## trigonal Au3Si4P4H [P3m1]
r²SCAN results
density: 5.94 g/cm3
decomposition energy ΔE_d (compound minus competing phases): 59 meV atom⁻¹
cohesive energy (E_coh): 3.89 eV/atom
density of states at the Fermi level: 0.08 per eV per atom

## orthorhombic NbVW6 [Cmmm]
r²SCAN results
Im ε_inter at ħω = 3 eV: 20
Im ε_inter at ħω = 5 eV: 23

## monoclinic K3UI2Br6 [C2/m]
r2SCAN+U results
principal EFG component V_zz at the I site: 4.51 ×10²¹ V/m²
electric field gradient asymmetry η at the iodine nucleus: 0.71
magnitude of C_Q(I): 75.0 MHz
frequency of the uppermost I NQR line: 20.8 MHz

## monoclinic Rb3Ca2UTe6 [C2/m]
r2SCAN+rVV10 results
mean atomic volume: 37.7 Å^3/atom

## LiZrTe2 [P-3m1]
r2SCAN+D4 results
mean atomic volume: 24.8 Å^3/atom

## orthorhombic LaYO3 (110)/orthorhombic InVO4 (011) heterojunction
r2SCAN+rVV10 with HSE06 band edges results
VBO (LaYO3 − InVO4): 1.46 eV
CBO (LaYO3 − InVO4): 3.17 eV

## orthorhombic PbO2 [Pnma], -1.5% biaxial strain parallel to (010)
r²SCAN results
remark: doubtful: the average over energy may be far from the value at the Fermi level itself, and can even change the other way
DOS within ~0.4 eV of E_F: 0.512 states/eV per atom

## tetragonal CaLa4Ag5 [P4/mmm]
HISS results
calculated E_g: 0.00 eV

## tetragonal ZnSnAs2 (110)/tetragonal CdGeAs2 (110) heterojunction
r2SCAN+rVV10 with HSE06 band edges results
remark: not checked against measurements
VBO (ZnSnAs2 − CdGeAs2): 0.02 eV
CBO (ZnSnAs2 − CdGeAs2): 0.21 eV

## Y4GeSeS2 [P2/m]
r²SCAN results
principal EFG component V_zz at the Ge site: -0.50 ×10²¹ V/m²
electric field gradient asymmetry η at the germanium nucleus: 0.95
magnitude of C_Q(Ge): 2.35 MHz
frequency of the uppermost Ge NQR line: 0.362 MHz
principal EFG component V_zz at the Se site: -2.67 ×10²¹ V/m²
electric field gradient asymmetry η at the selenium nucleus: 0.92

## Cu2Zn2Ge [P-3m1]
optB88-vdW results
DOS within ~0.4 eV of E_F: 0.242 states/eV per atom

## orthorhombic CaY2O4 [Cmcm], V_Y
r2SCAN with HSE06 band edges results
remark: further charges may be stable
(2+/3+) defect level above the top of the valence band: 0.36 eV
(2+/3+) defect level below the bottom of the conduction band: 4.36 eV
(+/2+) defect level above the top of the valence band: 0.92 eV
(+/2+) defect level below the bottom of the conduction band: 3.80 eV
(3-/2-) defect level above the top of the valence band: 1.88 eV
(3-/2-) defect level below the bottom of the conduction band: 2.84 eV

## I-4 BAsO4(100) on I-42d CdSiAs2(110)
r2SCAN+rVV10 results
shortest distance across the interface: 1.62 angstrom

## orthorhombic Zr2CoAu [Amm2]
r²SCAN results
enthalpy of formation: -0.39 eV/atom

## triclinic BiTiNbO6 [P1]
r²SCAN results
electron effective mass m*: 1.60 m_0

## monoclinic Cu2MgF8 [P2_1/c]
r²SCAN results
magnitude of C_Q(Mg): 3.04 MHz
frequency of the uppermost Mg NQR line: 0.913 MHz

## monoclinic Li3CeSc2Te6 [C2/m]
r2SCAN+rVV10 shifted to the HSE06 gap results
long-wavelength refractive index: 2.75
high-frequency dielectric constant: 7.59
refractive index at a wavelength of 589 nm: 3.08
double refraction at long wavelengths: 0.159
birefringence Δn at 589 nm: 0.272
E_onset (direct absorption, α = 1/μm): 2.65 eV

## ZrTiSe2H2Br2 [R3m], -1.5% biaxial strain in the (0001) plane
rev-vdW-DF2 results
strain energy: 5.116 meV atom⁻¹
half-trace of the in-plane stress tensor (compression negative): -3.046 GPa

## trigonal Ir2Ga3 [P-3m1]
r²SCAN results
Fermi-level DOS including spin-orbit effects: 0.55 per eV per atom

## trigonal RbKCeBr6 [P-31c]
r2SCAN+rVV10 results
magnitude of C_Q(K): 0.983 MHz
frequency of the uppermost K NQR line: 0.491 MHz
principal EFG component V_zz at the Ce site: 0.63 ×10²¹ V/m²
electric field gradient asymmetry η at the cerium nucleus: 0.00
principal EFG component V_zz at the Br site: 8.85 ×10²¹ V/m²
electric field gradient asymmetry η at the bromine nucleus: 0.25

## monoclinic CaGeI4 [C2/m]
r2SCAN+rVV10 results
Ge–I nearest-neighbor distance: 3.01 angstrom
Ca–I nearest-neighbor distance: 3.10 angstrom

## InGaAs (87.5% In)/GaAsSb (25% Sb) heterojunction on a (110) InP substrate
HSE06 + SOC results
CBO (GaAs0.75Sb0.25 − In0.875Ga0.125As): 0.231 eV
VBO (In0.875Ga0.125As − GaAs0.75Sb0.25): -0.139 eV
calculated energy gap of In0.875Ga0.125As: 0.410 eV
calculated energy gap of GaAs0.75Sb0.25: 0.501 eV

## La3Ir [Pnma], 193Ir Mössbauer spectrum
r²SCAN results
Ir Mössbauer shift δ (w.r.t. Ir metal): 2.86 mm/s

## HfOS [P213]
r²SCAN results
largest linear electro-optic coefficient: 2.93 pm/V
(n³r)_max: 48.9 pm/V
max. EO figure of merit n³r/ε_r (ε_r parallel to the field): 3.18 pm/V
refr. index: 2.554

## MnNbO4 [P2/c]
r2SCAN+U results
magnetization M: 0.00 Bohr magnetons per atom

## hexagonal Tb (0001) deposited on hexagonal AlN (0001)A
r2SCAN+rVV10 results
remark: this method failed a lab check: work of separation
ideal work of separation (W_sep): 3.42 J/m^2

## rhombohedral As2S2Se [R-3m]
HSE06+D3 results
cell parameter a: 3.635 angstrom
unit-cell edge length c: 27.73 angstrom
density: 4.598 g/cm3
average nearest-neighbor distance: 2.533 angstrom
shortest As nearest-neighbour distance: 2.478 angstrom
maximum first-shell As–neighbour separation r_max: 2.756 angstrom

## monoclinic C14H8I2N4 [P2_1/c]
r2SCAN+rVV10 shifted to the HSE06 gap results
refractive index n at 36° from [100] (λ = 589 nm): 1.60
n_b(589 nm): 2.05
refractive index n for 589 nm light polarised at 27° to the c axis: 2.06

## orthorhombic Mg5Ga [Amm2]
r²SCAN results
G: 16.4 GPa
elastic modulus (E): 43.6 GPa
Poisson's coefficient ν: 0.33
density: 2.50 g/cm3
inverse volume compressibility: 43.3 GPa
universal anisotropy index A^U: 0.84

## beta-TaNO [P2_1/c], (001) biaxial strain, ε_∥ = +2%, ε_⊥ = 0
r²SCAN results
lowest q = 0 optical phonon frequency ν_opt (minus sign if imaginary): 117.0 1/cm
mean high-frequency relative permittivity: 7.866
orientationally averaged refractive index in the long-wavelength limit: 2.805

## trigonal Ba2NiC2 [P-3m1]
r²SCAN results
magnitude of C_Q(Ni): 29.6 MHz
frequency of the uppermost Ni NQR line: 14.8 MHz
principal EFG component V_zz at the C site: -4.37 ×10²¹ V/m²
electric field gradient asymmetry η at the carbon nucleus: 0.00

## tetragonal La2Ge2VN5 [P-4]
r²SCAN results
magnetization M: 0.00 Bohr magnetons per atom